DFT results

r²SCAN+rVV10 gives NaAgIn$_{2}$S$_{4}$ [I$\bar{4}$, No. 82] a hole mass (in the ab plane) of 1.9 m_e and a hole mass (along c) of 0.95 m_e.